Computed values

Ti4TaZn3 (space group P4/mmm) by DFT-r2SCAN → average partial charge on titanium by Bader partitioning 1.03 e, average partial charge on tantalum by Bader partitioning -0.89 e, average partial charge on zinc by Bader partitioning -1.07 e
MnZr(BO3)2 (space group R-3) by r2SCAN+U → average partial charge on manganese by Bader partitioning 1.61 e, average partial charge on zirconium by Bader partitioning 2.76 e, average partial charge on boron by Bader partitioning 2.42 e, average partial charge on oxygen by Bader partitioning -1.54 e
PuSe2IBr (space group P-1) by r2SCAN+rVV10 → average partial charge on plutonium by Bader partitioning 1.83 e, average partial charge on selenium by Bader partitioning -0.36 e, average partial charge on iodine by Bader partitioning -0.51 e, average partial charge on bromine by Bader partitioning -0.61 e
LiBaInBr4 (space group P2_1/m) by r2SCAN+rVV10 → average partial charge on lithium by Bader partitioning 0.89 e, average partial charge on barium by Bader partitioning 1.58 e, average partial charge on indium by Bader partitioning 0.75 e, average partial charge on bromine by Bader partitioning -0.80 e